{"compound": "PbGe₂O₆", "space_group": "P3̄1m", "method": "AFQMC on cohesion (with the RPA's size correction)", "atomisation energy per atom calculated with AFQMC [eV atom⁻¹]": 4.69, "correlation fraction of the cohesive energy (E_coh^corr/E_coh) [%]": 49}
{"compound": "HfNiCuAl", "space_group": "P6̄m2", "method": "r2SCAN meta-GGA", "unscreened Drude plasma energy [eV]": 3.50, "minimum unscreened ħω_p over polarizations [eV]": 2.02, "lowest plasmon frequency [eV]": 15.28, "solar absorptance of an opaque sample [%]": 49, "luminous transmittance of a 10 nm thick film [%]": 27, "spectral width of the indefinite-permittivity range [eV]": 0.00}
{"compound": "Ir2Ga3", "space_group": "P-3m1", "method": "r2SCAN meta-GGA", "remark": "metallic, and in good metals electrons carry most of the heat", "bulk/shear modulus ratio": 3.29, "v_l [km s⁻¹]": 4.59, "transverse speed of sound [km s⁻¹]": 2.13, "Debye-averaged speed of sound [km s⁻¹]": 2.40, "T_D [K]": 286, "κ_min [W/m·K]": 0.79}
{"compound": "Ca₂AlOsO₆", "space_group": "P2₁/c", "method": "r2SCAN meta-GGA", "principal EFG component V_zz at the Ca site [×10²¹ V/m²]": -2.12, "EFG asymmetry parameter η at the Ca site": 0.74, "magnitude of C_Q(Ca) [MHz]": 2.09, "highest zero-field quadrupole resonance frequency of the Ca nuclei [MHz]": 0.422, "principal EFG component V_zz at the Al site [×10²¹ V/m²]": -0.24}